Simulation summary

crystal  space group  system  functional  remark  result
Sn_Ge or Sn_Si substitutional defect at the NiSi0.5Ge0.5(10-1)/Si0.5Ge0.5(111) interface  -  1.88 x 10^14 cm^-2  r2SCAN  an idealized interface; this method failed its lab check  energy for Ge-site substitution in the Si0.5Ge0.5 interior with respect to the main interfacial site 0.48 eV; energy for Si-site substitution in the Si0.5Ge0.5 interior with respect to the main interfacial site 0.46 eV; energy at the Si site in the sixth atomic layer of Si0.5Ge0.5 relative to the main interface site 0.47 eV; energy relative to the main interface site (Ge site, third atomic layer of Si0.5Ge0.5) 0.34 eV; ΔE vs. main interface site (Si site, Si0.5Ge0.5 atomic layer 1) 0.22 eV; ΔE vs. main interface site (Si site, NiSi0.5Ge0.5 atomic layer 1) 0.00 eV
hexagonal MoS2(0001) on tetragonal Cu2HgSiTe4(103)  -  -  r2SCAN+rVV10 with HSE06 band edges  -  band offset VBM(film) − VBM(substrate) -0.76 eV; band offset CBM(film) − CBM(substrate) -0.01 eV
CuCrP2S6 (001)  P21/c, no. 14  terminated by 6 S over Cu  r2SCAN+rVV10  -  displacement of surface sulfur atoms away from the middle of the slab 0.01 angstrom
MgPt5As  P4/mmm  neutral Mg vacancy, Mg-rich  r2SCAN  -  unrelaxed defect formation energy 4.05 eV; change in total magnetization 0.0 μ_B
Rb3PbSn2Cl9  P-3m1, no. 164  -  r2SCAN+rVV10  -  NN Sn–Cl separation 2.72 angstrom; NN Pb–Cl separation 2.82 angstrom; NN Rb–Cl separation 3.55 angstrom
Sc2ZrNbN4  P2/m  -  r2SCAN  -  ρ × λ (worst axis) 14.1 ×10⁻¹⁶ Ω m²
Ti4V2Al3N3  C2/c  -  r2SCAN  -  mean atomic volume 12.5 Å^3/atom
BaFeSO6  P312, no. 149  -  r2SCAN  -  net spin moment 0.22 μ_B/atom
CaCu2Al  P63/mmc, no. 194  -  WC  -  enthalpy of formation -0.25 eV per atom
Ag2Cu  C2/m, no. 12  Cd incorporated on the Ag sublattice (site 3 of 3), 1 out of 24  PBEsol  -  ΔE_sub -0.31 eV
Y6SbTe2Se3  C2/m, no. 12  -  r2SCAN+rVV10  -  Bader partial charge averaged over Y sites 1.67 e; Bader partial charge averaged over Sb sites -1.86 e; Bader partial charge averaged over Te sites -1.47 e; Bader partial charge averaged over Se sites -1.73 e
CaY4Se5  I4/m, no. 87  -  r2SCAN  -  NN Y–Se separation 2.87 angstrom; NN Ca–Se separation 2.89 angstrom
Cs3UCl6  P21/c, no. 14  -  r2SCAN+U  -  energy above the convex hull 16 meV/atom; crystallographic density D_x 3.49 g/cm³
ThSe2Cl2  C2/m, no. 12  -  HSE06+D3(BJ)  without LO-TO splitting  top zone-centre optical mode 302 cm^-1
TaRhAu2  Pmma, no. 51  -  r2SCAN  -  density of states at the Fermi level with spin-orbit coupling 0.30 per eV per atom
ordered AlAs0.6Sb0.4  Imm2, no. 44  -  PET-MAD-S 1.6 (machine-learned potential)  -  enthalpy of formation -0.45 eV per atom